DFT results

* Ba1 S3 V1 in Cmcm, j: 1.0, double counting: following, bands: r2scan, kelvin: 600: r2SCAN+DMFT at 600 K with J = 1 eV spectral weight on magnetic ions normalised to the total at the poorer edge of the DMFT energy gap, assigned 0 if there is no gap or a broad band sets it 0.00 %
* Al1 Fe4 Si3 Y2 in Amm2, double counting: fixed, bands: pbesol, kelvin: 600: PBEsol+DMFT at 600 K with a fixed double counting spectral weight on magnetic ions normalised to the total at the poorer edge of the DMFT energy gap, assigned 0 if there is no gap or a broad band sets it 0.00 %
* B2 Fe1 Nb2 in P4/mbm: PBEsol+DMFT at 600 K with a fixed double counting spectral weight on magnetic ions normalised to the total at the poorer edge of the DMFT energy gap, assigned 0 if there is no gap or a broad band sets it 0.00 %
* Hf2TiN2 in C2/m: r2SCAN+DMFT at 600 K spectral weight on magnetic ions normalised to the total at the poorer edge of the DMFT energy gap, assigned 0 if there is no gap or a broad band sets it 0.00 %
* Hf2 N4 Ti3 in P-3m1: r2SCAN+DMFT at 600 K spectral weight on magnetic ions normalised to the total at the poorer edge of the DMFT energy gap, assigned 0 if there is no gap or a broad band sets it 0.00 %
* Fe16 Ge7 Ta6 in Fm-3m: r2SCAN+DMFT at 600 K with a fixed double counting spectral weight on magnetic ions normalised to the total at the poorer edge of the DMFT energy gap, assigned 0 if there is no gap or a broad band sets it 0.00 %
* ScZr2NbFe8 in R3m: r2SCAN+DMFT at 600 K with a fixed double counting spectral weight on magnetic ions normalised to the total at the poorer edge of the DMFT energy gap, assigned 0 if there is no gap or a broad band sets it 0.00 %
* Ag3Cu4O8 in P-1, double counting: following, bands: r2scan, kelvin: 600: r2SCAN+DMFT at 600 K spectral weight on magnetic ions normalised to the total at the poorer edge of the DMFT energy gap, assigned 0 if there is no gap or a broad band sets it 0.00 %